When V12Co in R-3m is calculated with r2SCAN+SOC, the magnetic anisotropy constant is -0.29 MJ/m³ and the magnetic anisotropy energy is -0.063 meV per magnetic atom.